DFT results

| Formula | Symmetry | Case | Functional | Remark | Result | experiment |
|---|---|---|---|---|---|---|
| BaAuP | P63/mmc | - | vdW-DF3-opt2 | - | density of states within about 0.2 eV of the Fermi level 0.092 states/eV per atom | - |
| hexagonal UFe3B2 | P6/mmm | +4.5% (0001) biaxial strain | DFT (PBEsol) | - | density of states within about 0.2 eV of the Fermi level 0.977 states/eV per atom; energy relative to the unstrained cell 62.47 meV/atom; mean in-plane stress, positive in tension 19.67 GPa | - |
| tetragonal CdAgCu | I4mm | - | r²SCAN+SOC | - | density of states within about 0.2 eV of the Fermi level 0.261 states/eV per atom; mean Fermi velocity 12.86 10⁵ m/s | - |
| Mn3Ge | P63/mmc | +1.6% uniaxial strain along [1-100] | EV93 | - | density of states within about 0.2 eV of the Fermi level 0.851 states/eV per atom; spin polarisation near the Fermi level 9.70 %; largest spin moment on one atom 1.654 μB | unstrained Mn3Ge (hexagonal, P63/mmc): ordered moment 2 μB (for Mn, neutron diffraction) |
| orthorhombic ZrRh | Pnma | fixed ZrAl cell | r2SCAN meta-GGA | - | density of states within about 0.2 eV of the Fermi level 0.623 states/eV per atom | - |
| HfReSi | P-62m | - | BEEF-vdW | - | density of states within about 0.2 eV of the Fermi level 0.268 states/eV per atom | - |
| tetragonal Ti2CuGe | P4/mmm | - | optB88-vdW | - | density of states within about 0.2 eV of the Fermi level 1.009 states/eV per atom; mean Fermi velocity 2.553 10⁵ m/s | - |
| orthorhombic Mn4SSe2Te | Pmm2 | P = 2 GPa | DFT (PBEsol) | - | density of states within about 0.2 eV of the Fermi level 0.697 states/eV per atom; spin polarisation near the Fermi level -32.00 %; largest spin moment on one atom 4.116 μB | - |
| Ag3Zn3In | P63/m | (0001) surface, 7.0 Å film | r2SCAN meta-GGA | doubtful | density of states within about 0.2 eV of the Fermi level 0.313 states/eV per atom | - |
| tetragonal Pt5Ag | P4/mmm | - | OFR2 | - | density of states within about 0.2 eV of the Fermi level 1.412 states/eV per atom | - |
| tetragonal Ba5Ga | P4/mmm | - | PBEsol+D3(BJ) | - | density of states within about 0.2 eV of the Fermi level 1.460 states/eV per atom | - |
| monoclinic Fe2Co3In | C2/m | - | DFT (PBEsol) | - | density of states within about 0.2 eV of the Fermi level 0.810 states/eV per atom; spin polarisation near the Fermi level -53.26 %; largest spin moment on one atom 2.600 μB | - |
| orthorhombic MoP2 | Cmc21 | ε_[100] = -0.5%, uniaxial | r2SCAN meta-GGA | - | density of states within about 0.2 eV of the Fermi level 0.156 states/eV per atom; energy relative to the unstrained cell 0.316 meV/atom; uniaxial stress, positive in tension -1.410 GPa | - |
| Ru4Au5 | I4/mmm | - | DFT (PBEsol) | - | density of states within about 0.2 eV of the Fermi level 1.061 states/eV per atom; shear modulus (Hill average) 77.23 GPa; Young's modulus (Hill average) 207.6 GPa; elastic constant C11 298.5 GPa; elastic constant C12 159.5 GPa; elastic constant C13 188.2 GPa | - |
| Ti5In4Ga | P4/mmm | -1.5% uniaxial strain along [110] | DFT-LDA | - | density of states within about 0.2 eV of the Fermi level 0.862 states/eV per atom | - |
| orthorhombic VCoGe | Pnma | (010)-oriented surface, 7.3 Å thick film | DFT (PBEsol) | - | density of states within about 0.2 eV of the Fermi level 1.075 states/eV per atom | - |
| trigonal HfV3In2C2 | P3m1 | - | optB86b-vdW | - | density of states within about 0.2 eV of the Fermi level 0.699 states/eV per atom | - |
| orthorhombic NbV2C | Cmcm | - | vdW-DF3-opt2 | - | density of states within about 0.2 eV of the Fermi level 0.521 states/eV per atom | - |
| V2MoGe2 | P4/mbm | +2% biaxial strain in the (110) plane | vdW-DF3-opt1 | - | density of states within about 0.2 eV of the Fermi level 0.928 states/eV per atom | - |
| tetragonal La2NiC2 | I4/mmm | - | HSE12 | - | density of states within about 0.2 eV of the Fermi level 0.519 states/eV per atom | - |
| orthorhombic Pd3In2 | Fddd | - | r2SCAN meta-GGA | - | density of states within about 0.2 eV of the Fermi level 0.345 states/eV per atom | - |
| orthorhombic Nb2Si2CGe3 | Cmm2 | - | r²SCAN+rVV10 | - | density of states within about 0.2 eV of the Fermi level 0.541 states/eV per atom | - |
| trigonal Zr2S | P-3m1 | - | r2SCAN meta-GGA | - | density of states within about 0.2 eV of the Fermi level 0.351 states/eV per atom; mean Fermi velocity 3.858 10⁵ m/s; Drude plasma energy (mean over directions) 3.049 eV; Drude plasma energy (in the basal plane) 2.571 eV; Drude plasma energy (along c) 3.831 eV; resistivity times mean free path, ρλ (mean over directions) 27.61 10⁻¹⁶ Ω m² | - |
| tetragonal Co3Ag2Cu2 | I4mm | - | HISS | - | density of states within about 0.2 eV of the Fermi level 0.224 states/eV per atom; spin polarisation near the Fermi level -9.46 %; largest spin moment on one atom 2.319 μB | - |